Calculations on rock-salt gallium(III) nitride ((110)-plane biaxial strain: +4.5%) with PET-OMat-S (machine-learned potential) yield an energy relative to the unstrained cell of 54.71 meV/atom and a mean in-plane stress, positive in tension of 18.49 GPa. Calculations on NiPd3Se6 in R3, no. 146 with r2SCAN meta-GGA yield an electrons per atom (filled shells, Ni 3d) of 8.7, a band centre from the Fermi level (filled shells, Ni 3d) of -2.34 eV, an electrons per atom (filled shells, Pd 4d) of 8.8, a band centre from the Fermi level (filled shells, Pd 4d) of -3.67 eV, an electrons per atom (filled shells, Se 4p) of 4.3 and a band centre from the Fermi level (filled shells, Se 4p) of -3.65 eV. With HSE06+BSE, we obtain for RaSnCl6 in R-3, no. 148 a binding energy of the lowest direct exciton of 1.457 eV, an energy of the lowest bright exciton of 3.148 eV and a refractive index at 589 nm with excitons of 1.980. With r2SCAN meta-GGA, we obtain for EuMgRuH6 in F-43m, no. 216 a mean electron mass of 0.71 electron masses.